DFT results

Ag2AuSe4Si in I-42m, no. 121 / r2SCAN+rVV10 / plasma frequency ω_p: 2.13 eV / v_F,rms: 2.23 ×10⁵ m/s / resistivity–mean free path product (ρλ): 25.9 ×10⁻¹⁶ Ω m² / minimum plasma frequency: 1.77 eV / maximum Drude plasma frequency: 2.29 eV / ρλ along the most favorable axis: 21.6 ×10⁻¹⁶ Ω m²
R-3m Bi(01-12) on C2/m CuNbO3(110) / r2SCAN+rVV10 with HSE06 band edges (remark: this method failed a lab check: a barrier's change between two metals on one substrate) / φ_Bn: 0.17 eV / φ_Bp: 2.07 eV
CuGaNi2 in Fm-3m, no. 225 / DFT-r2SCAN / mean atoms-in-molecules (AIM) charge on Ni: -0.19 e / mean atoms-in-molecules (AIM) charge on Cu: 0.02 e / mean atoms-in-molecules (AIM) charge on Ga: 0.36 e
wurtzite magnesium sulfide in P63mc, no. 186 / DFT-HSE06 / bulk elastic modulus: 59 GPa; vs measured: MgS (Fm-3m): bulk modulus 78.9 GPa
Mg2O8Sn3 in P63mc, no. 186 / DFT-r2SCAN (remark: signs depend on the cell's orientation) / piezoelectric modulus e15: -0.05 C/m² / piezoelectric modulus e31: 0.10 C/m² / piezoelectric modulus e33: -0.60 C/m²
orthorhombic silicon diselenide / r2SCAN+rVV10 / Si RMS displacement per axis at 298 K: 0.145 Å / Se RMS displacement per axis at 298 K: 0.163 Å
SrGeO3 (strontium germanate) in P21/c, no. 14 / DFT-r2SCAN / nearest-neighbour Ge–O distance: 1.71 Å / nearest-neighbour Sr–O distance: 2.44 Å
Hf2NbSe2Te4 in P3m1, no. 156, +1% uniaxial strain along [11-20] / r2SCAN+D3(BJ)-ATM / mean density of states in a window of roughly ±0.2 eV centred on E_F: 0.368 states/eV per atom / energy difference ΔE with respect to the unstrained lattice: 0.656 meV atom⁻¹ / stress along the uniaxial loading direction (positive for tension): 0.821 GPa